Simulation summary

| compound | symmetry | functional | remark | result |
|---|---|---|---|---|
| TaGe | P63/mmc | r2SCAN | - | unit cell volume (4 atoms) 67.06 Å³ |
| HgK2SiS3Se | Cm | r²SCAN+D3(BJ)-ATM | - | unit cell volume (16 atoms) 417.5 Å³ |
| CuCrBa4F12 | C2/m | PBEsol | - | unit cell volume (36 atoms) 561.1 Å³ |
| Sn2Co4NbY | I41/amd | r2SCAN | - | unit cell volume (Z = 4) 497.3 Å³ |
| WNb | Cmme | r2SCAN | - | unit cell volume (Z = 4) 134.7 Å³ |
| AuRbH2S2 | Pm | SevenNet-l3i5+D3(BJ) (machine-learned potential) | doubtful: it relaxed to a cell whose proportions differ from the given one's by over 8% | unit cell volume (Z = 1) 123.6 Å³ |
| graphite (C) | P63/mmc | GFN1-xTB (tight binding) | - | unit cell volume (4 atoms) 34.18 Å³ |
| ZnSnHfN | Cmcm | rVV10 | - | unit cell volume (16 atoms) 308.5 Å³ |
| AlGa3As4 | R3m | PBEsol | - | unit cell volume (hexagonal axes) 545.1 Å³; number of formula units Z 3 |
| PtPd3Se4S4 | P-1 | PBEsol | - | unit cell volume 242.4 Å³; number of formula units Z 1; volume per atom 20.20 Å³ |
| Al3O4 | C2/c | r2SCAN | - | unit cell volume (140 atoms) 1313 Å³ |
| MgO | Fm-3m | PBEsol | - | unit cell volume 75.92 Å³; number of atoms in the cell 8 |
| AlSc2N3 | I4/mmm | PET-OMAD-S (machine-learned potential) | - | unit cell volume (12 atoms) 123.9 Å³; volume per atom 10.33 Å³ |
| Al6P5As | Cm | GFN1-xTB (tight binding) | - | unit cell volume (Z = 2) 547.5 Å³ |
| InRbSb4 | C2 | r²SCAN+rVV10 | - | unit cell volume (12 atoms) 456.4 Å³ |
| La4SbSe2S | Fmmm | PBEsol | - | unit cell volume 1807 Å³; number of formula units Z 8 |
| NiCo2Ru2 | P2/m | PBEsol | - | unit cell volume 118.4 Å³; number of formula units Z 2; volume per atom 11.84 Å³ |
| CrInO3 | R3c | r²SCAN+U | - | unit cell volume (hexagonal axes) 330.3 Å³; number of formula units Z 6 |
| TiZrSe4 | P2/m | rVV10 | - | unit cell volume 145.4 Å³; number of formula units Z 1 |
| RuBa2BO6 | Fm-3m | r2SCAN | not the ground state | unit cell volume 456.6 Å³; number of formula units Z 4 |
| PtPS | Pbcn | rev-vdW-DF2 | - | unit cell volume (24 atoms) 450.0 Å³; volume per atom 18.75 Å³ |
| PtNi | C2/m | CHGNet 0.3.0 (machine-learned potential) | - | unit cell volume (8 atoms) 106.6 Å³ |
| CrKAs2O7 | C2 | PBEsol | - | unit cell volume (Z = 2) 389.6 Å³; volume per atom 17.71 Å³ |
| B2 AgMg | - | r2SCAN | - | unit cell volume (2 atoms) 36.09 Å³; volume per atom 18.05 Å³ |
| NaAsTi2O6 | C2/m | PBEsol | - | unit cell volume 266.0 Å³; number of formula units Z 2; volume per atom 13.30 Å³ |
| TaNa3O4 | I-42m | PBEsol | - | unit cell volume 256.3 Å³; number of atoms in the cell 16 |
| rhombohedral ZrPbO3 | R3m | PBE | - | unit cell volume (hexagonal axes, 15 atoms) 225.9 Å³ |
| Mg2GeTe4 | Pnma | r²SCAN+rVV10 | - | unit cell volume 847.3 Å³; number of atoms in the cell 28 |
| PtCuPS2 | Cmc21 | r2SCAN | - | unit cell volume (Z = 4) 331.8 Å³ |
| Ca2Pt3Ag | R-3m | PBEsol | - | unit cell volume (hexagonal axes) 339.1 Å³; number of formula units Z 3 |
| I2Br | P1 | rVV10 | - | unit cell volume (Z = 2) 244.4 Å³ |
| HgCdBr4 | P-4m2 | PET-MAD-S 1.6+D3(BJ) (machine-learned potential) | - | unit cell volume 196.3 Å³; number of atoms in the cell 6 |